Simulation summary

Q: What does DFT-r2SCAN give for BaPtIn (P2$_{1}$3, No. 198)?
A: The unscreened plasma frequency is 3.02 eV, the rms electron group velocity at E$_{F}$ is 4.79 ×10⁵ m/s and the product of electrical resistivity ρ and carrier mean free path λ is 28.0 ×10⁻¹⁶ Ω m².

Task: estimate the DFT-r2SCAN result for Hf$_{3}$Co$_{8}$Ga (R3m, No. 160).
Answer: unscreened plasma frequency 2.37 eV, rms electron group velocity at E$_{F}$ 1.78 ×10⁵ m/s, product of electrical resistivity ρ and carrier mean free path λ 19.2 ×10⁻¹⁶ Ω m², ω$_{p}$,min 2.34 eV, ω$_{p}$,max 2.42 eV and ρλ along the most favorable axis 18.9 ×10⁻¹⁶ Ω m²

Task: estimate the DFT-r2SCAN result for Sr8Ga2Sn (C2/m).
Answer: unscreened plasma frequency 1.45 eV, rms electron group velocity at E$_{F}$ 2.83 ×10⁵ m/s, product of electrical resistivity ρ and carrier mean free path λ 71.5 ×10⁻¹⁶ Ω m², ω$_{p}$,min 1.28 eV, ω$_{p}$,max 1.71 eV and ρλ along the most favorable axis 55.7 ×10⁻¹⁶ Ω m²

Task: estimate the DFT-r2SCAN result for Rh$_{4}$Ir$_{2}$Pd (R$\bar{3}$m, No. 166).
Answer: unscreened plasma frequency 7.66 eV, rms electron group velocity at E$_{F}$ 5.05 ×10⁵ m/s, product of electrical resistivity ρ and carrier mean free path λ 4.68 ×10⁻¹⁶ Ω m², ω$_{p}$,min 6.12 eV, ω$_{p}$,max 8.32 eV and ρλ along the most favorable axis 4.00 ×10⁻¹⁶ Ω m²